DFT results

crystal	symmetry	theory	calculated band gap E_g [eV]	experiment
Sn7Ti3ScSbO16	P2/m	HSE06	1.85	-
Sn2P2Se6 (tin selenohypodiphosphate)	P21/c	LDA	0.99	band gap = 1.73 eV (single crystal)